Simulation summary

Mn3Fe3Ga2C2 in P-4m2 | PBE | unit-cell volume (Z = 1) 109.2 Å³
Hg2CoPt3Se6 in P-3m1 | r2SCAN | cell volume (12 atoms) 248.0 Å³
wolframite-type ScTaO4 in P2/c | r2SCAN | conventional cell volume (12 atoms) 139.8 Å³
HgZnSe2 in P3m1 | MACE-MPA-0+D3(BJ) (machine-learned potential) | unit cell volume 104.0 Å³ | number of formula units Z 1 | volume per atom 26.00 Å³
Ta3Fe2Si in Cmcm | r2SCAN | cell volume V (Z = 4) 350.6 Å³ | volume per atom 14.61 Å³
B1 InN | PBE | conventional cell volume 106.0 Å³ | number of formula units Z 4
GaAl2NSb2 in P3m1 | WC | unit-cell volume (6 atoms) 135.8 Å³
Ba2YInSe5 in Cmc2_1 | r²SCAN+rVV10 | volume of the unit cell (Z = 4) 1070 Å³